CaAgF4 [I41/a] was studied in r²SCAN, where its net magnetization equals 0.00 μB/atom.

RhGa5 [I4/mcm] was studied in r²SCAN, where its net magnetization equals 0.00 μB/atom.